{"compound": "monoclinic Nb2O5 (111) with a monoclinic LuTaO4 (010) overlayer", "method": "r2SCAN+rVV10 with HSE06 band edges", "valence offset (film less substrate) [eV]": 0.0469, "conduction offset (film less substrate) [eV]": 1.65}
{"compound": "hexagonal BiRb3", "space_group": "P63/mmc", "system": "mobile holes (h⁺)", "method": "r2SCAN + spin-orbit coupling", "remark": "The undoped crystal's own electrons and holes change the coefficient by 10 μV/K or more up to 10²⁰ per cm³ at 300 K, up to 10²¹ at 600 K and up to 10²¹ at 900 K, and the second set's often at heavier doping and lower temperature too. Those values, of which some even have their sign reversed, hang on the overlap, and on giving electrons and holes the same relaxation time. r2SCAN can close a real gap. HSE06 gives these bands no gap", "Seebeck coefficient at 900 K (doping 1e+18 per cm³) [μV/K]": -80, "Seebeck coefficient at 900 K (doping 1e+19 per cm³) [μV/K]": -80, "Seebeck coefficient at 900 K (doping 1e+20 per cm³) [μV/K]": -66, "Seebeck coefficient at 900 K (doping 1e+21 per cm³) [μV/K]": 82}